DFT results

Ga₄SnSb₂Se (space group I4̄2m, #121); r2SCAN+rVV10; volume of the unit cell (16 atoms) 439.5 Å³
LiLa₄CuO₈ (space group Cmmm, #65); vdW-DF-cx; volume of the unit cell 362.9 Å³; number of atoms in the cell 28
MnCu₅Zn₆ (space group Immm, #71); DFT (r2SCAN); volume of the unit cell (24 atoms) 306.2 Å³
MgCdHg₄Zn₂Te₈ (space group Cm, #8); PET-OMat-S (machine-learned potential); volume of the unit cell 1110 Å³; number of formula units Z 2
ZrGeSi (space group Fdd2, #43); DFT (r2SCAN); volume of the unit cell 415.9 Å³; number of atoms in the cell 24
B2 WMo (space group Pm3̄m, #221); DFT (r2SCAN); volume of the unit cell 31.53 Å³; number of formula units Z 1
HfV2C2 (space group Immm); DFT-PBEsol (remark: doubtful: it relaxed to a cell whose proportions differ from the given one's by over 8%); volume of the unit cell 118.1 Å³; number of formula units Z 2
MgCuZn₄O₆ (space group P3m1, #156); MACE-MPA-0 (machine-learned potential); volume of the unit cell 147.3 Å³; number of formula units Z 1
Sc₄FeIr (space group C2/c, #15); DFT (r2SCAN); volume of the unit cell 478.6 Å³; number of formula units Z 4
Cu₄Si (space group Im3̄m, #229); HISS; volume of the unit cell 154.0 Å³; number of formula units Z 2
Ag3VTe4 (space group P-43m); DFT-PBEsol; volume of the unit cell 250.1 Å³; number of atoms in the cell 8
BiInSe₃ (space group R3m, #160); vdW-DF2; volume of the unit cell (hexagonal axes) 472.0 Å³; number of formula units Z 3